First-principles data

Crystal  Space group  Theory  Mean interband ε2 from 800 to 2500 nm
CaAu₂Ga₂  I4/mmm  DFT-r2SCAN  28